Calculated properties

Within r²SCAN+rVV10 with HSE06 band edges, a vacant sulfur site (VS) in BaLaAuSeS2 (Cmcm, orthorhombic) (under the most favorable growth conditions for the defect) (remark: further charges may be stable) is found to have a formation energy with Fermi level at valence band top (charge +2) of 0.94 eV, a formation energy with Fermi level at valence band top (charge +1) of 1.70 eV and a formation energy with Fermi level at valence band top (charge 0) of 2.23 eV.
An indium-on-selenium antisite (InSe) in In2Se3 (indium(III) selenide) (Cc, monoclinic) (lattice site 4a (0.12 0.42 0.35), growth environment most favourable for its incorporation) was studied in r²SCAN+rVV10 with HSE06 band edges (remark: further charges may be stable), where its formation energy with Fermi level at valence band top (charge +3) equals 0.04 eV, its formation energy with Fermi level at valence band top (charge +2) equals 0.09 eV, its formation energy with Fermi level at valence band top (charge +1) equals 0.28 eV, its formation energy with Fermi level at valence band top (charge -1) equals 3.01 eV and its formation energy with Fermi level at valence band top (charge -2) equals 5.42 eV.
A vacant silver site (VAg) in wurtz-stannite Ag2CdSiS4 (under the most favorable growth conditions for the defect) was studied in r²SCAN with HSE06 band edges (remark: further charges may be stable), where its formation energy with Fermi level at valence band top (charge +1) equals 1.11 eV and its formation energy with Fermi level at valence band top (charge -1) equals 1.09 eV.
Within r²SCAN with HSE06 band edges, interstitial hydrogen (H(i)) in Sr4Nb2O9 (P63/m, hexagonal) (under the most favorable growth conditions for the defect) is found to have a formation energy with Fermi level at valence band top (charge +1) of -2.22 eV, a formation energy with Fermi level at valence band top (charge 0) of 1.83 eV and a formation energy with Fermi level at valence band top (charge -1) of 5.11 eV.
Interstitial H in Sr3WO6 (P21/c) (in the growth that favours it most) was studied in r²SCAN with HSE06 band edges (remark: further charges may be stable), where its formation energy with Fermi level at valence band top (charge +1) equals -2.12 eV, its formation energy with Fermi level at valence band top (charge 0) equals 1.43 eV and its formation energy with Fermi level at valence band top (charge -1) equals 6.30 eV.
Within r²SCAN with HSE06 band edges, terbium on the scandium site (TbSc) in ScGeSbO6 (P42nm, tetragonal) (under the most favorable growth conditions for the defect) is found to have a formation energy with Fermi level at valence band top (charge 0) of 1.34 eV.
Within r²SCAN with HSE06 band edges, a vacant indium site (VIn) in ordered CuIn0.5Al0.5S2 (I-4, tetragonal) (under the most favorable growth conditions for the defect) (remark: further charges may be stable) is found to have a formation energy with Fermi level at valence band top (charge -3) of 5.56 eV.
Within r²SCAN+rVV10 with HSE06 band edges, O vacancy in (NH4)2Mg3(SO4)3(OH)2·2H2O (Cmc21) (site 8b at 0.12 0.23 0.65, in equilibrium with the phases into which the crystal would decompose) (remark: further charges may be stable) is found to have a formation energy with Fermi level at valence band top (charge 0) of 1.46 eV.
Sb vacancy in SbS2 (C2/m) (site 4i at 0.12 0 0.41, in the growth that favours it most) was studied in r²SCAN+rVV10 with HSE06 band edges, where its formation energy with Fermi level at valence band top (charge +1) equals 0.81 eV and its formation energy with Fermi level at valence band top (charge -1) equals 2.02 eV.
A vacant oxygen site (VO) in A-type yttrium oxide (P-3m1, trigonal) (lattice site 1a (0 0 0), growth environment most favourable for its incorporation) was studied in r²SCAN with HSE06 band edges (remark: further charges may be stable), where its formation energy with Fermi level at valence band top (charge +2) equals -8.30 eV, its formation energy with Fermi level at valence band top (charge +1) equals -3.53 eV and its formation energy with Fermi level at valence band top (charge 0) equals 0.24 eV.
Within r²SCAN with HSE06 band edges, terbium on the magnesium site (TbMg) in rock salt magnesium selenide (under the most favorable growth conditions for the defect) (remark: further charges may be stable) is found to have a formation energy with Fermi level at valence band top (charge +1) of -1.99 eV and a formation energy with Fermi level at valence band top (charge 0) of 0.65 eV.
Within r²SCAN+rVV10 with HSE06 band edges, Ga on Al's site in Ga2AlSb3 (I-4m2) (in the growth that favours it most) is found to have a formation energy with Fermi level at valence band top (charge 0) of -0.03 eV and a formation energy with Fermi level at valence band top (charge -1) of 1.82 eV.